With DFT-r2SCAN, we obtain for F2 Li1 Tl1 (P4/nmm) a net moment of 0.00 μB per atom.
Calculations on ScAl2P3 (Cmc21) with r2SCANh yield a net moment of 0.00 μB per atom.
With DFT-r2SCAN, we obtain for Cs1 H2 Na1 S2 (I4/m) a net moment of 0.00 μB per atom.
With DFT-r2SCAN, we obtain for CaPbO3 (C2/m) a net moment of 0.00 μB per atom.